Crystal, Space group, Theory, Result
Ni2 Si2 V1, No. 139, WC, conventional cell volume (Z = 2) 122.9 Å³
GaAl, Pm-3m, LAK, unit cell volume (2 atoms) 34.28 Å³; volume per atom 17.14 Å³